First-principles data

Q: What does DFT-r2SCAN give for orthorhombic Ho2Ni2Pb (Cmmm, #65)?
A: The width of the energy range where the principal components of Re ε differ in sign is 0.00 eV and the average interband ε₂ between 800 and 2500 nm is 30.